orthorhombic SrAg₂In₂ [Pnma]
functional: r2SCAN
nearest-neighbour Ag–In distance: 2.76 Å
nearest-neighbour Sr–Ag distance: 3.29 Å

rhombohedral Sc₂PdZn₁₆ [R3m]
functional: r2SCAN
hyperbolic spectral bandwidth Δ(ħω): 0.00 eV
mean imaginary part of the interband dielectric function from 800 to 2500 nm: 50

rhombohedral LuBiO₂ [R-3m]
functional: PBEsol
average volume per atom: 17.3 Å3/atom

CaAlSiN3 [P21]
functional: r2SCAN
Raman shift Δν̃ of the most intense peak: 318 cm^-1
percentage share of the strongest Raman line in the spectrum's area: 17
scattering efficiency of the strongest Raman line: 16 ×10⁻⁹ per cm per sr
spectrally integrated Raman efficiency (all bands): 97 ×10⁻⁹ per cm per sr
mean ε_∞: 4.40

periclase (MgO), Al_Mg-B_Mg associate
functional: r2SCAN
remark: Al_Mg–B_Mg can rearrange into a lower defect
metastable ε(1+/0) − E_v: 5.17 eV

hexagonal Ti₃SiN₂ [P6₃/mmc]
functional: r2SCAN
elastic stiffness constant C11: 366 GPa
elastic stiffness constant C12: 124 GPa
elastic stiffness constant C13: 150 GPa
elastic stiffness constant C33: 401 GPa
elastic stiffness constant C44: 171 GPa

tetragonal Y₂PdPt₂ [P4/mbm]
functional: r2SCAN
plasma frequency ω_p: 4.07 eV
rms Fermi velocity ⟨v_F²⟩^(1/2): 5.63 ×10⁵ m/s
ρ_0λ product: 18.3 ×10⁻¹⁶ Ω m²
minimum plasma frequency: 4.05 eV
maximum Drude plasma frequency: 4.12 eV
electrical resistivity times electron mean free path (ρ·λ) for transport along the best axis: 17.1 ×10⁻¹⁶ Ω m²

BaScSe2 [R-3m]
functional: r²SCAN+rVV10
interband imaginary permittivity ε″ at 0.5 eV: 13
interband imaginary permittivity ε″ at 0.75 eV: 5.1
interband imaginary permittivity ε″ at 1 eV: 3.2
interband imaginary permittivity ε″ at 1.25 eV: 2.6
interband imaginary permittivity ε″ at 1.5 eV: 1.9
interband imaginary permittivity ε″ at 2 eV: 0.97